{"formula": "AgInTe2", "sg": "I-42d", "xc": "HISS+SOC", "volume of the unit cell [Å³]": 540.1, "number of formula units Z": 4, "volume per atom [Å³]": 33.75}